At the DFT-HSE06 level, Nb7Pt (I4/mmm) shows a conventional cell volume (16 atoms) of 277.4 Å³.